| Crystal | Space group | Method | Remark | Result |
|---|---|---|---|---|
| Ag2GeS3 | Cmc21 | r2SCAN meta-GGA | - | magnetic moment per formula unit 0.00 μB |
| K2NbVS4 | Pmma | r2SCAN+rVV10 | - | total magnetic moment per formula unit 0.00 μB |
| Ga3CuGd | #107 | mBEEF | - | net moment 7.14 μB/formula unit |
| InIr2O6 | P21/m | r2SCAN meta-GGA | - | total spin moment 0.00 μB/formula unit |
| CdCr4Sb3O12 | #204 | PBE+U | another spin order may be lower | net magnetic moment 11.0 μB per formula unit |
| GdLaO2Se | #156 | GGA-PBE | another spin order may be lower | magnetic moment per formula unit 7.0 μB |
| akermanite MgCa2Si2O7 | - | r2SCAN meta-GGA | - | magnetic moment per formula unit 0.00 μB |
| Nb5Ge3 | #140 | vdW-DF-cx | - | net moment 0.00 μB per formula unit |
| SnMgCu2Te4 | #82 | r2SCAN+rVV10 | - | net magnetic moment 0.00 μB per formula unit |
| Ag4SrBa | #191 | r2SCAN meta-GGA | - | total spin moment 0.00 μB/formula unit |
| Ti11Zr4PdPb16O48 | #42 | r2SCANh | - | magnetic moment 0.00 μB/formula unit |
| Sn3Ru13 | #221 | OFR2 | another spin order may be lower | net magnetic moment per formula unit 10.86 μB |
| RuMn5 | #65 | vdW-DF | doubtful: the run may have ended in a false, metastable or unconverged electronic or spin state | net moment per formula unit 0.49 μB |
| PtFe2 | #139 | r2SCAN meta-GGA | - | net moment 0.00 μB per formula unit |
| ZnTi2GeS6 | Pmn21 | r2SCAN+rVV10 | - | total magnetic moment 0.00 μB/formula unit |
| RhY2Si2 | #12 | r2SCAN meta-GGA | - | total magnetic moment 0.58 μB per formula unit |